Computed values

We ran r2SCAN+U on KFeInF6 (C2/c, no. 15) and found that its electron band mass is 0.65 m0.
When a neutral bromine monovacancy (VBr) (site 3 of 3) in Cs5Nb2S4Br9 (Immm, no. 71) (40-atom supercell) is calculated with DFT (PBEsol), the total spin moment per cell is 1 μ_B and the maximum spin magnetic moment on a single atom is 0.594 μ_B.